Simulation summary

Within DFT (r2SCAN), RuMg₂Na₂H₈ (Pbam) is found to have a root-mean-square displacement of Na along one axis at 0 K of 0.074 Å, a root-mean-square displacement of Mg along one axis at 0 K of 0.058 Å, a root-mean-square displacement of Ru along one axis at 0 K of 0.037 Å and a root-mean-square displacement of H along one axis at 0 K of 0.149 Å.
Ce₄OS₆ (P6₃mc) was studied in DFT (r2SCAN), where its Ce 5d electron count per atom (filled states) equals 1.7, its Ce 5d-band center vs. EF (occupied states) equals -3.38 eV, its Ce 4f electron count per atom (filled states) equals 1.1, its Ce 4f-band center vs. EF (occupied states) equals -0.92 eV, its O 2p electron count per atom (filled states) equals 4.7 and its O 2p-band center vs. EF (occupied states) equals -4.38 eV.
CoCrHf (Imma) was studied in DFT (r2SCAN), where its interband contribution to ε2 at 3 eV equals 20 and its interband contribution to ε2 at 5 eV equals 9.1.
Within DFT (r2SCAN), InBiBa₂O₆ (Fm3̄m) is found to have a ρ of 7.61 g/cc, a decomposition energy ΔEd (compound minus competing phases) of -29 meV/atom and an E_coh of 4.72 eV per atom.
Rh3SnB (P4/mbm) was studied in DFT (r2SCAN), where its D(EF) equals 0.17 per eV per atom.
Within r2SCAN+rVV10, the CuC₂N₃ (100) surface (Cmcm) is found to have a surface energy of 0.19 J m-2.
Within DFT (r2SCAN), RhLaP₂ (R3̄m) is found to have an interband contribution to ε2 at 3 eV of 15 and an interband contribution to ε2 at 5 eV of 8.6.
Within r2SCAN+rVV10, a-Sc₀.₄₆Al₀.₃₃La₀.₂₁O₁.₅ (remark: a learned potential made the glass; this method failed its lab check; its conductivities tend to be low) is found to have a 100 K thermal conductivity by the Allen-Feldman (AF) method of 0.447 W/(m K), a 150 K thermal conductivity by the Allen-Feldman (AF) method of 0.667 W/(m K), a 200 K thermal conductivity by the Allen-Feldman (AF) method of 0.828 W/(m K), a 250 K thermal conductivity by the Allen-Feldman (AF) method of 0.940 W/(m K), a 400 K thermal conductivity by the Allen-Feldman (AF) method of 1.12 W/(m K) and a 500 K thermal conductivity by the Allen-Feldman (AF) method of 1.17 W/(m K).
Within r2SCAN+U, FeHoO₃ (Pnma) (calculated at 300 K) is found to have a frequency ω at which the normalized cumulative κL of 100 nm grains reaches 50% of 76 cm⁻¹ and a frequency ω at which the normalized cumulative κL of 100 nm grains reaches 90% of 297 cm⁻¹.
BaSbO₂Cl (Cmcm) was studied in DFT (r2SCAN), where its electron Fröhlich parameter αe equals 2.95, its electron polaron stabilization energy equals 126 meV, its electron polaron effective mass equals 1.5 m₀ and its effective LO phonon energy ħω_LO equals 42 meV.
Within DFT (r2SCAN), SnZnAu₅ (P4/mmm) is found to have an Au 5d electron count per atom (filled states) of 9.8, an Au 5d-band center vs. EF (occupied states) of -4.45 eV, a Zn 3d electron count per atom (filled states) of 10, a Zn 3d-band center vs. EF (occupied states) of -7.71 eV, a Sn 5s electron count per atom (filled states) of 1.7 and a Sn 5s-band center vs. EF (occupied states) of -7.24 eV.
Within r2SCAN shifted to the HSE06 gap, SnTi₃O₇ (P2₁/m) is found to have a calculated absorption onset energy minus bandgap of 0.24 eV, a threshold energy for direct absorption of 10 per micrometer of 3.60 eV, an α at 589 nm (direct transitions only) of 0.00 per μm and a photovoltaic efficiency limit of a 0.5 μm film from direct optical transitions of 7.1 %.